Computed values

Within optB88-vdW, VTiSi<sub>4</sub> (space group F222) is found to have a unit cell volume (Z = 4) of 326.7 Å³.

Within r²SCAN, Cu<sub>2</sub>InScO<sub>4</sub> (space group C2/m) is found to have a unit cell volume (Z = 2) of 211.7 Å³ and a volume per atom of 13.23 Å³.

Within r²SCAN, BiNiSe (space group Pmn2<sub>1</sub>) is found to have a unit cell volume (6 atoms) of 124.8 Å³ and a volume per atom of 20.80 Å³.

Within PET-OMat-S (machine-learned potential), Hf<sub>2</sub>Fe<sub>2</sub>IrRhAl<sub>2</sub> (space group P-4m2) is found to have a unit cell volume of 117.0 Å³ and a number of formula units Z of 1.